{"formula": "amorphous 91.9HfO2·8.1La2O3", "xc": "r2SCAN+rVV10", "remark": "a learned potential made the glass", "vibrational entropy at 300 K [k_B per atom]": 2.55, "zero-point energy [meV/atom]": 65.0}
{"formula": "a-Ge26As5Sb13Se56", "xc": "r2SCAN+rVV10", "remark": "a learned potential made the glass", "vibrational entropy at 300 K [k_B per atom]": 4.98, "zero-point energy [meV/atom]": 25.9}
{"formula": "amorphous Fe54Co24B22 alloy", "xc": "r2SCAN meta-GGA", "remark": "a learned potential made the glass", "vibrational entropy at 300 K [k_B per atom]": 2.96, "zero-point energy [meV/atom]": 50.3}
{"formula": "amorphous 45.5La2O3·50.7HfO2·3.7Ta2O5", "xc": "r2SCAN+rVV10", "remark": "a learned potential made the glass", "vibrational entropy at 300 K [k_B per atom]": 2.89, "zero-point energy [meV/atom]": 56.3}
{"formula": "amorphous Co76P24 alloy", "xc": "r2SCAN meta-GGA", "remark": "a learned potential made the glass", "vibrational entropy at 300 K [k_B per atom]": 3.28, "zero-point energy [meV/atom]": 42.0}
{"formula": "amorphous In67Si15Sn10Zn8 oxide", "xc": "r2SCAN+rVV10", "remark": "a learned potential made the glass", "vibrational entropy at 300 K [k_B per atom]": 2.50, "zero-point energy [meV/atom]": 68.3}
{"formula": "a-Si17B74O9 (density 2.063 g/cm³)", "xc": "r2SCAN+rVV10", "remark": "a learned potential made the glass", "vibrational entropy at 300 K [k_B per atom]": 1.36, "zero-point energy [meV/atom]": 104}
{"formula": "amorphous 62SnO2·24ZnO·14HfO2", "xc": "r2SCAN+rVV10", "remark": "a learned potential made the glass", "vibrational entropy at 300 K [k_B per atom]": 2.47, "zero-point energy [meV/atom]": 66.4}
{"formula": "a-Ge16Te42Se29S13", "xc": "r2SCAN+rVV10", "remark": "a learned potential made the glass", "vibrational entropy at 300 K [k_B per atom]": 5.26, "zero-point energy [meV/atom]": 25.5}
{"formula": "amorphous 35.3Al2O3·52.9SiO2·11.8P2O5", "xc": "r2SCAN+rVV10", "remark": "a learned potential made the glass", "vibrational entropy at 300 K [k_B per atom]": 1.70, "zero-point energy [meV/atom]": 99.9}
{"formula": "a-As33Se67", "xc": "r2SCAN+rVV10", "remark": "a learned potential made the glass", "vibrational entropy at 300 K [k_B per atom]": 5.12, "zero-point energy [meV/atom]": 25.7}
{"formula": "amorphous Si50B22Li18Al10 oxide", "xc": "r2SCAN+rVV10", "remark": "a learned potential made the glass", "vibrational entropy at 300 K [k_B per atom]": 1.72, "zero-point energy [meV/atom]": 105}
{"formula": "amorphous 34.2Ta2O5·47SiO2·18.8HfO2", "xc": "r2SCAN+rVV10", "remark": "a learned potential made the glass; the cells have voids", "vibrational entropy at 300 K [k_B per atom]": 2.23, "zero-point energy [meV/atom]": 82.0}
{"formula": "amorphous Sb34Ge6Se60", "xc": "r2SCAN+rVV10", "remark": "a learned potential made the glass", "vibrational entropy at 300 K [k_B per atom]": 5.32, "zero-point energy [meV/atom]": 22.9}
{"formula": "amorphous 58.8SiO2·22.7SrO·15.5ZrO2·3.1Al2O3", "xc": "r2SCAN+rVV10", "remark": "a learned potential made the glass", "vibrational entropy at 300 K [k_B per atom]": 2.09, "zero-point energy [meV/atom]": 88.3}
{"formula": "a-Mo47W20N33", "xc": "r2SCAN meta-GGA", "remark": "a learned potential made the glass", "vibrational entropy at 300 K [k_B per atom]": 3.03, "zero-point energy [meV/atom]": 53.9}
{"formula": "amorphous Si91B9 oxynitride with 85% N", "xc": "r2SCAN+rVV10", "remark": "a learned potential made the glass", "vibrational entropy at 300 K [k_B per atom]": 1.20, "zero-point energy [meV/atom]": 113}
{"formula": "amorphous 35ZrO2·31.6HfO2·13Ta2O5·20.3TiO2", "xc": "r2SCAN+rVV10", "remark": "a learned potential made the glass", "vibrational entropy at 300 K [k_B per atom]": 2.31, "zero-point energy [meV/atom]": 70.5}
{"formula": "amorphous Ge42S38Te20", "xc": "r2SCAN+rVV10", "remark": "a learned potential made the glass", "vibrational entropy at 300 K [k_B per atom]": 4.44, "zero-point energy [meV/atom]": 32.6}
{"formula": "amorphous 42.7La2O3·16.2Nb2O5·29.1HfO2·12Bi2O3", "xc": "r2SCAN+rVV10", "remark": "a learned potential made the glass", "vibrational entropy at 300 K [k_B per atom]": 2.92, "zero-point energy [meV/atom]": 57.4}
{"formula": "amorphous Zr36Al26Nb23Y15 oxide", "xc": "r2SCAN+rVV10", "remark": "a learned potential made the glass", "vibrational entropy at 300 K [k_B per atom]": 2.14, "zero-point energy [meV/atom]": 73.5}
{"formula": "amorphous Co67Fe11Ta10B12 alloy", "xc": "r2SCAN meta-GGA", "remark": "a learned potential made the glass; some cells are partly ordered", "vibrational entropy at 300 K [k_B per atom]": 3.42, "zero-point energy [meV/atom]": 42.2}
{"formula": "a-Si0.8Al0.2O0.271N1.086", "xc": "r2SCAN+rVV10", "remark": "a learned potential made the glass", "vibrational entropy at 300 K [k_B per atom]": 1.30, "zero-point energy [meV/atom]": 108}
{"formula": "a-Si0.89B0.11O1.667N0.185", "xc": "r2SCAN+rVV10", "remark": "a learned potential made the glass; the cells have voids", "vibrational entropy at 300 K [k_B per atom]": 1.59, "zero-point energy [meV/atom]": 108}